DFT results

Calculations on CsYTe3O8 [R-3] with DFT-r2SCAN yield a band-gap shift per unit pressure of -12.5 meV/GPa, a calculated ∂E_g/∂(ln V) of 0.60 eV, a calculated rate of change of the minimum vertical gap with the natural logarithm of volume of 0.69 eV and a bulk modulus of 48.0 GPa.

Calculations on Sr2Ta2O7 [Fd-3m] with DFT-r2SCAN yield a band-gap shift per unit pressure of 3.1 meV/GPa, a calculated ∂E_g/∂(ln V) of -0.52 eV, a calculated rate of change of the minimum vertical gap with the natural logarithm of volume of -0.52 eV and a bulk modulus of 168 GPa.